Q: What does DFT (PBEsol) give for monoclinic Na2YSbO4 [#10]?
A: The conventional cell volume (8 atoms) is 111.2 Å³.

Task: estimate the revTPSS result for rhombohedral Lu2AsBi [#166].
Answer: conventional cell volume (hexagonal axes) 274.9 Å³, number of atoms in the cell 12 and volume per atom 22.91 Å³

Q: What does r2SCAN+rVV10 give for FrSmZnSe3 [Cmcm]?
A: The conventional cell volume (24 atoms) is 749.3 Å³.

Task: estimate the rVV10 result for monoclinic SnSTe [#11].
Answer: conventional cell volume (Z = 2) 181.6 Å³

Q: What does r2SCAN+rVV10 give for Cu2Al2TeS3 [C2]?
A: The conventional cell volume is 321.9 Å³ and the number of formula units Z is 2.

Task: estimate the SCAN result for hexagonal intermetallic Fe7Ru [#187].
Answer: conventional cell volume 82.17 Å³, number of formula units Z 1 and volume per atom 10.27 Å³

Task: estimate the r2SCAN+U result for monoclinic iron oxide (Fe3O4) [#12].
Answer: conventional cell volume 606.5 Å³ and number of formula units Z 8

Task: estimate the r2SCAN+rVV10 result for 3R-WS2 [#160].
Answer: conventional cell volume (hexagonal axes, 9 atoms) 162.5 Å³

Task: estimate the DFT (PBEsol) result for orthorhombic intermetallic ZrRuIrAl [#44].
Answer: conventional cell volume (Z = 2) 122.1 Å³

Q: What does DFT (PBEsol) give for Ga2CS [P3m1] (remark: doubtful)?
A: The conventional cell volume is 65.03 Å³ and the number of formula units Z is 1.

Q: What does MACE-MPA-0 (machine-learned potential) give for LaAlO3 [R3m]?
A: The conventional cell volume (hexagonal axes) is 206.2 Å³ and the number of atoms in the cell is 15.

Task: estimate the PET-MAD-S 1.6 (machine-learned potential) result for trigonal AlB3N4 [#156].
Answer: conventional cell volume 56.17 Å³ and number of atoms in the cell 8

Q: What does DFT (LDA) give for fcc Co?
A: The conventional cell volume (4 atoms) is 40.05 Å³ and the volume per atom is 10.01 Å³.

Task: estimate the DFT (PBE) result for orthorhombic SiSn [#44].
Answer: conventional cell volume 237.7 Å³ and number of formula units Z 4

Task: estimate the DFT (r2SCAN) result for rhombohedral indium thallium selenide (InTlSe2) [#160].
Answer: conventional cell volume (hexagonal axes, 12 atoms) 325.4 Å³ and volume per atom 27.12 Å³

Q: What does r2SCAN+rVV10 give for C20H8Cl2Mn2O8S2 [P-1]?
A: The conventional cell volume (42 atoms) is 536.9 Å³.

Q: What does DFT (r2SCAN) give for trigonal potassium barium manganese bromide (K2BaMnBr6) [#164]?
A: The conventional cell volume is 399.2 Å³, the number of formula units Z is 1 and the volume per atom is 39.92 Å³.

Task: estimate the hybrid DFT (HSE06) result for CsAgH2 [I-42d].
Answer: conventional cell volume 318.1 Å³ and number of formula units Z 4

Q: What does DFT (r2SCAN) give for cubic titanium cobalt hydride (Ti2CoH6) [#225]?
A: The conventional cell volume (36 atoms) is 238.3 Å³.

Q: What does DFT (PBE) give for orthorhombic zirconium silicide (ZrSi) [#62]?
A: The conventional cell volume (Z = 8) is 283.7 Å³ and the volume per atom is 17.73 Å³.

Q: What does DFT (r2SCAN) give for trigonal palladium gold telluride (Pd2AuTe3) [#164]?
A: The conventional cell volume is 283.6 Å³ and the number of atoms in the cell is 12.

Task: estimate the DFT (r2SCAN) result for SrPtSi [P4/nmm].
Answer: conventional cell volume 149.9 Å³ and number of formula units Z 2

Task: estimate the hybrid DFT (HSE06) result for Ge2V3O8 [Cmce].
Answer: conventional cell volume (52 atoms) 560.6 Å³

Task: estimate the PET-MAD-S 1.6 (machine-learned potential) result for AuPd2InSn2 [P-3m1].
Answer: conventional cell volume (6 atoms) 120.1 Å³